First-principles data

Na3Pu2F8 in Cmmm, No. 65
functional: r2SCAN+U
energy above hull: 72 meV/atom
states at Fermi level: 0.41 per eV per atom
unenhanced Sommerfeld coefficient: 12.7 mJ/(mol K²)
density: 6.47 g/cm³
states at Fermi level with spin-orbit coupling: 0.38 per eV per atom

Sc3Ir2Pd in P4/mmm, No. 123
functional: r2SCAN meta-GGA
energy above hull: 7 meV/atom
cohesive energy: 6.13 eV/atom
states at Fermi level: 0.35 per eV per atom
unenhanced Sommerfeld coefficient: 4.98 mJ/(mol K²)
density: 10.19 g/cm³
formation energy with spin-orbit coupling: -1.046 eV/atom